Simulation summary

Q: What does MACE-MPA-0 (machine-learned potential) give for CaCu$_{2}$Sn$_{2}$ (No. 12) (-1.5% uniaxial strain along [001], other dimensions held)?
A: The frequency of the lowest Γ-point optical mode (negative values denote imaginary frequencies) is 81.06 cm⁻¹.

Q: What does PBEsol give for TaNbGe (No. 69) (+2% uniaxial strain along [001], other dimensions held)?
A: The frequency of the lowest Γ-point optical mode (negative values denote imaginary frequencies) is 85.21 cm⁻¹.

Task: estimate the HSE06 result for Nb$_{2}$Co (No. 139).
Answer: frequency of the lowest Γ-point optical mode (negative values denote imaginary frequencies) 136.2 cm⁻¹

Task: estimate the PBEsol result for LuSbO$_{4}$ (No. 88) (remark: doubtful: two programs disagree under PBEsol).
Answer: frequency of the lowest Γ-point optical mode (negative values denote imaginary frequencies) 40.07 cm⁻¹

Task: estimate the r2SCAN result for GaAl$_{3}$N$_{4}$ (No. 166) (-1.5% uniaxial strain along [1-100]).
Answer: frequency of the lowest Γ-point optical mode (negative values denote imaginary frequencies) 151.4 cm⁻¹, mean κ$_{lat}$ (T = 300 K) 23.05 W m-1 K-1, phonon thermal conductivity κ$_{ph}$ in the plane normal to c at room temperature 27.58 W m-1 K-1, c-axis component of the lattice thermal conductivity tensor at room temperature 14.00 W m-1 K-1 and mean phonon thermal conductivity κ$_{ph}$ at room temperature, excluding phonon-isotope scattering 23.22 W m-1 K-1

Q: What does PBEsol give for LiYS$_{2}$ (No. 166)?
A: The frequency of the lowest Γ-point optical mode (negative values denote imaginary frequencies) is 161.8 cm⁻¹, the orientationally averaged electronic relative permittivity ε$_{r}$,∞ is 6.171, the directionally averaged long-wavelength refractive index is 2.484 and the birefringence (n$_{e}$ − n$_{o}$) is -0.222.

Q: What does SOGGA give for Na2CdSTe (P3m1)?
A: The frequency of the lowest Γ-point optical mode (negative values denote imaginary frequencies) is 80.72 cm⁻¹, the orientationally averaged electronic relative permittivity ε$_{r}$,∞ is 6.276 and the directionally averaged long-wavelength refractive index is 2.505.

Task: estimate the r2SCAN+D3(BJ)-ATM result for barium gallate (No. 88).
Answer: frequency of the lowest Γ-point optical mode (negative values denote imaginary frequencies) -66.75 cm⁻¹, orientationally averaged electronic relative permittivity ε$_{r}$,∞ 4.056, directionally averaged long-wavelength refractive index 2.014 and birefringence (n$_{e}$ − n$_{o}$) 0.090

Q: What does PBEsol give for K$_{3}$GeSe$_{3}$ (No. 12) (-2.4% biaxial strain in the (010) plane)?
A: The frequency of the lowest Γ-point optical mode (negative values denote imaginary frequencies) is 49.70 cm⁻¹, the orientationally averaged electronic relative permittivity ε$_{r}$,∞ is 4.652 and the directionally averaged long-wavelength refractive index is 2.157.

Q: What does rev-vdW-DF2 give for TaCu$_{3}$ (No. 221) (on the lattice of TaCo3)?
A: The frequency of the lowest Γ-point optical mode (negative values denote imaginary frequencies) is 137.7 cm⁻¹.

Q: What does LDA give for rock-salt yttrium mononitride (No. 225) (+0.8% biaxial strain in the (110) plane)?
A: The frequency of the lowest Γ-point optical mode (negative values denote imaginary frequencies) is 178.2 cm⁻¹.

Q: What does r2SCAN give for Ir$_{3}$Ga$_{2}$Al (No. 123) (-0.75% biaxial strain in the (001) plane)?
A: The frequency of the lowest Γ-point optical mode (negative values denote imaginary frequencies) is 67.91 cm⁻¹.

Q: What does r2SCAN give for NiAs-type IrSb?
A: The frequency of the lowest Γ-point optical mode (negative values denote imaginary frequencies) is 49.99 cm⁻¹.

Task: estimate the HSE06 result for HfNbSnC (P-3m1).
Answer: frequency of the lowest Γ-point optical mode (negative values denote imaginary frequencies) 66.02 cm⁻¹

Task: estimate the r2SCAN+D3(BJ) result for CdSbO$_{2}$F (No. 11).
Answer: frequency of the lowest Γ-point optical mode (negative values denote imaginary frequencies) 27.68 cm⁻¹

Q: What does LDA+U give for PdHgF$_{6}$ (No. 148)?
A: The frequency of the lowest Γ-point optical mode (negative values denote imaginary frequencies) is 102.4 cm⁻¹.

Task: estimate the rVV10 result for CBrN (No. 129) (at 0.5 GPa).
Answer: frequency of the lowest Γ-point optical mode (negative values denote imaginary frequencies) 68.39 cm⁻¹

Task: estimate the PBEsol result for K$_{2}$PdSe$_{2}$ (No. 71).
Answer: frequency of the lowest Γ-point optical mode (negative values denote imaginary frequencies) 64.77 cm⁻¹

Task: estimate the r2SCAN result for LuAlB$_{2}$O$_{6}$ (No. 148).
Answer: frequency of the lowest Γ-point optical mode (negative values denote imaginary frequencies) 141.4 cm⁻¹, orientationally averaged electronic relative permittivity ε$_{r}$,∞ 3.190, directionally averaged long-wavelength refractive index 1.786 and birefringence (n$_{e}$ − n$_{o}$) -0.074

Task: estimate the r2SCAN+D3(BJ) result for Ti$_{2}$MoS$_{5}$Se (No. 8) (on the lattice of W2MoS5Se).
Answer: frequency of the lowest Γ-point optical mode (negative values denote imaginary frequencies) 83.43 cm⁻¹

Q: What does PET-OMat-S (machine-learned potential) give for Pb6S3SeTe2 (C2/m) (+5.4% shear strain between [010] and [100])?
A: The frequency of the lowest Γ-point optical mode (negative values denote imaginary frequencies) is -47.10 cm⁻¹.

Task: estimate the PBEsol result for PdPtAuCu$_{2}$ (No. 8) (at 5 GPa).
Answer: frequency of the lowest Γ-point optical mode (negative values denote imaginary frequencies) 105.9 cm⁻¹

Task: estimate the MACE-MPA-0 (machine-learned potential) result for KLa$_{2}$FeO$_{6}$ (No. 148).
Answer: frequency of the lowest Γ-point optical mode (negative values denote imaginary frequencies) 106.8 cm⁻¹

Q: What does HSE06+D3 give for CO2 (R-3m) (at 3 GPa)?
A: The frequency of the lowest Γ-point optical mode (negative values denote imaginary frequencies) is 193.4 cm⁻¹.